Simulation summary

With r2SCAN+D3(BJ), we obtain for PtSn2S2Se4 in Cm, #8 a volume of the conventional unit cell of 428.8 Å³ and a number of atoms in the cell of 18.

With r²SCAN, we obtain for WGeSi in Cmmm, #65 a volume of the conventional unit cell of 170.8 Å³ and a number of atoms in the cell of 12.

Calculations on Cd2HgMgS4 in I-42m, #121 with HSE06+D3 yield a volume of the conventional unit cell of 381.8 Å³ and a number of formula units Z of 2.

With r2SCAN+D4, we obtain for GaSe2 in P-1, #2 a volume of the conventional unit cell of 155.4 Å³ and a number of formula units Z of 2.

With SevenNet-l3i5 (machine-learned potential), we obtain for TiNb2Ba3O9 in P-3m1, #164 a volume of the conventional unit cell (15 atoms) of 209.3 Å³.

Calculations on CrCoAs2 in Pmn21, #31 with PBEsol yield a volume of the conventional unit cell (8 atoms) of 110.0 Å³.

With rev-vdW-DF2, we obtain for Nb2CoSe6 in C2/m, #12 a volume of the conventional unit cell (Z = 2) of 383.6 Å³.

Calculations on CuKCs4O2Te in P4/mmm, #123 with HSE06 yield a volume of the conventional unit cell (Z = 1) of 329.1 Å³.

Calculations on HgCaC4N4S4 in I-4, #82 with OFR2 yield a volume of the conventional unit cell of 521.3 Å³ and a number of atoms in the cell of 28.

Calculations on SnAg7 in Fm-3m, #225 with r²SCAN yield a volume of the conventional unit cell of 575.4 Å³ and a number of formula units Z of 4.

Calculations on Al6Zn3La2 in P-62m, #189 with r²SCAN yield a volume of the conventional unit cell (11 atoms) of 221.4 Å³.

Calculations on Pt3AlCu2Ti4 in Amm2, #38 with PBEsol yield a volume of the conventional unit cell of 288.0 Å³, a number of formula units Z of 2 and a volume per atom of 14.40 Å³.

Calculations on BiScSrBaO6 in R3, #146 with MACE-MPA-0 (machine-learned potential) yield a volume of the conventional unit cell (hexagonal axes, Z = 3) of 445.1 Å³.

Calculations on Al4Ir6FeMn in C2/m, #12 with PBEsol yield a volume of the conventional unit cell (24 atoms) of 321.4 Å³.

With r²SCAN, we obtain for TiCrNa2Se4 in P2/m, #10 a volume of the conventional unit cell of 169.4 Å³ and a number of atoms in the cell of 8.

Calculations on Cu3Nb3C in Fd-3m, #227 with r²SCAN yield a volume of the conventional unit cell of 1529 Å³ and a number of atoms in the cell of 112.